{"formula": "NaSrLaZn3O6", "sg": "P212121", "xc": "HSE06", "calculated band gap [eV]": 3.67}
{"formula": "Cu6MnO8", "sg": "Fm-3m", "xc": "HSE06", "calculated band gap [eV]": 0.00}
{"formula": "Li3Nb2VO6", "sg": "Cmcm", "xc": "G0W0 with spin-orbit coupling", "calculated band gap [eV]": 1.89}
{"formula": "ZrMnZn3Hg", "sg": "R3m", "case": "+0.8% uniaxial strain along [0001]", "xc": "PBEsol+DMFT", "calculated band gap [eV]": 0.00}
{"formula": "V4AgGaC2 (11-20) surface", "sg": "P-6m2", "case": "thickness t = 4.3 Å", "xc": "HSE06", "calculated band gap [eV]": 0.00}
{"formula": "Tl5At2F3", "sg": "C2/m", "xc": "HSE06", "calculated band gap [eV]": 2.20}
{"formula": "Rb3SbH2", "sg": "P-1", "xc": "r2SCAN+rVV10", "calculated band gap [eV]": 1.78}
{"formula": "Ga3Al2AsSb4", "sg": "Imm2", "case": "+0.75% uniaxial strain along [010]", "xc": "HSEsol", "calculated band gap [eV]": 0.89}
{"formula": "NiAuO2(NO3)", "sg": "Pbca", "xc": "r2SCAN+rVV10", "calculated band gap [eV]": 1.80}
{"formula": "Ca2Sn3O8", "sg": "C2/m", "xc": "GW (G0W0@r2SCAN)", "calculated band gap [eV]": 4.98}
{"formula": "Ni4Pt5", "sg": "P1", "xc": "HSE06", "calculated band gap [eV]": 0.00}
{"formula": "double perovskite barium zinc tungstate", "xc": "r2SCANh", "calculated band gap [eV]": 4.31}